Compound; Symmetry; System; experimental value; Functional; Result
Ca6As2PS; P21/c; -; -; r2SCAN+rVV10; "Drude plasma frequency 0.75 eV; Fermi-surface rms average of v_F 2.03 ×10⁵ m/s; ρ_0 × λ 201 ×10⁻¹⁶ Ω m²; minimum unscreened plasma frequency 0.50 eV; maximum Drude plasma frequency 1.08 eV; ρ_0λ along the best axis 109 ×10⁻¹⁶ Ω m²"
Cu₃NiO₄; No. 2; -; -; r2SCAN+U; volume 10 Å³ per atom
Xe; No. 194; -1.2% biaxial strain in the (0001) plane; unstrained Xe (solid, Fm-3m): exciton binding energy = 1 eV (Γ(3/2) exciton series, VUV absorption exciton series), refractive index = 1.443 (at 546.1 nm, solid at the triple point); HSE06+BSE; "binding energy E_b of the lowest-energy direct exciton 1.470 eV; lowest bright exciton energy 5.902 eV; refractive index n at 589 nm with electron-hole interaction 1.584"
Hf₅Fe₄Pd; No. 123; -; -; DFT-r2SCAN; E_f -0.2 eV/atom
Sr₂Ca₂P₂O; No. 139; -; -; DFT-r2SCAN; "theoretical density 3.21 g/cm3; cohesion energy 4.20 eV/atom"
LiYb2Cl5; C2/c; -; -; DFT-r2SCAN; "average net Bader charge per Li atom 0.91 e; average net Bader charge per Yb atom 1.61 e; average net Bader charge per Cl atom -0.83 e"
thortveitite-type Cd₂V₂O₇; -; -; -; DFT-r2SCAN; E_f -2.2 eV/atom
CuAgIn₂; No. 38; -; -; DFT-r2SCAN; "unscreened free-carrier plasma energy ħω_p 8.03 eV; smallest eigenvalue of the unscreened plasma frequency tensor 7.56 eV; lowest plasmon frequency 10.82 eV; localised surface plasmon Q factor (−ε_1/ε_2) for 633 nm light 0.98; total solar absorptance of an opaque surface 19 %; daylight transmittance of a 10 nm film 18 %"